{"formula": "MnSnF6", "sg": "#149", "xc": "r²SCAN+U shifted to the HSE06 gap", "direct absorption onset at α = 1 μm⁻¹ [eV]": 4.75, "calculated absorption onset energy minus bandgap [eV]": 0.54, "direct absorption onset at α = 10 μm⁻¹ [eV]": 5.66, "α at 589 nm (direct transitions only) [per μm]": 0.00, "limiting efficiency of a 0.5-micrometre-thick solar cell based on the direct absorption spectrum [%]": 0.0}